Crystal	Symmetry	System	Functional	Remark	Result
Cr$_5$CuS$_8$	#216	-	r2SCAN	-	nearest neighbours (Cu–S) 2.29 Å; nearest neighbours (Cr–S) 2.31 Å
Ga$_3$Hf$_2$Ni	#166	-	LDA (VWN)	-	density of states within about 0.2 eV of the Fermi level 0.793 states/eV per atom
Ca6NPb2	Fm-3m, no. 225	-	r2SCAN	-	volume 27.4 Å³ per atom
Bi$_5$NaO$_{18}$Ta$_4$	#8	-	r2SCAN	-	mean Bader charge (Na) 0.89 e; mean Bader charge (Bi) 1.99 e; mean Bader charge (Ta) 3.02 e; mean Bader charge (O) -1.27 e
amorphous H32N31B22Si15 at 1.967 g/cm³	-	-	r2SCAN+rVV10	a learned potential made the glass	Cahill-Pohl minimum thermal conductivity at 300 K 1.5 W/(m K); Cahill-Pohl minimum thermal conductivity at high temperature 2.0 W/(m K); longitudinal speed of sound 7.51 km/s; transverse speed of sound 4.23 km/s
Ce$_3$Na$_3$S$_8$Sn	#166	-	HSE06	-	calculated least direct gap 1.14 eV
AlO$_4$Pt	#109	-	r2SCAN	-	density 8.03 g/cm³; cohesive energy 5.12 eV/atom; states at Fermi level 0.127 per eV per atom
TiNb2O7	Cm	holes	HSE06+SOC	The holes are so heavy that they may hop rather than move in bands, which the calculation assumes	Seebeck coefficient at 900 K (doping 1e+18 per cm³) 818 μV/K; Seebeck coefficient at 900 K (doping 1e+19 per cm³) 619 μV/K; Seebeck coefficient at 900 K (doping 1e+20 per cm³) 420 μV/K; Seebeck coefficient at 900 K (doping 1e+21 per cm³) 216 μV/K
C$_{12}$H$_{36}$AgBiI$_{12}$N$_4$	#2	(-111) facet, outermost layer H (out of C$_2$NH), subsurface a half layer of C$_2$H$_6$I$_2$, H, H, HI, C$_2$N (out of C$_2$NH) and C, from the bulk band edges	HSE06	-	surface ionization energy 5.64 eV
Cs$_2$F$_6$InNa	#225	-	r2SCAN	-	vibrational free energy (50 K) 36 meV/atom; vibrational free energy (100 K) 32 meV/atom; vibrational free energy (200 K) 13 meV/atom; vibrational free energy (298 K) -16 meV/atom; vibrational free energy (600 K) -147 meV/atom; vibrational free energy (1000 K) -379 meV/atom
CuScSrTe$_3$	#63	-	an optimally tuned hybrid (PBE-based)	-	tuned share of exact exchange at short range 33.1 %; spread of the Wannier function that it's tuned on 3.09 Å²
Fe$_2$I$_8$Ru	#12	-	r2SCAN+U+rVV10	-	energy above hull 101 meV/atom; density 5.17 g/cm³; formation energy with spin-orbit coupling -0.177 eV/atom